Computed values

crystal & space group & method & ΔE_mix vs. Fm-3m LiH and Fm-3m NaH [meV per atom] \\
\hline
NaLi3H4 & Pm-3m & MS2 & 58.49 \\